Calculated properties

With r2SCAN meta-GGA, we obtain for Sr3Ge2B6O16 (P-1) a bulk over shear modulus of 1.80, a longitudinal sound speed of 6.24 km/s, a transverse sound speed of 3.53 km/s, a mean sound speed of 3.92 km/s, a Debye temperature of 526 K and a minimum lattice thermal conductivity of 1.5 W/(m K).

Calculations on Sr6BiFe(BO3)6 (R-3, #148) with HSE06 hybrid DFT yield a sizes of the largest moments within atomic spheres (Fe) of 4.10 μB.

Calculations on aluminum vanadium oxide (Al3VO6) (R-3, #148) with r2SCAN meta-GGA (remark: the magnetic order is undecided) yield a net moment of 0.00 μB/atom.

With AM05, we obtain for Zr2TaSiC4 (P3m1, #156) ((11-20)-plane biaxial strain: +1.5%) a density of states within about 0.2 eV of the Fermi level of 0.404 states/eV per atom.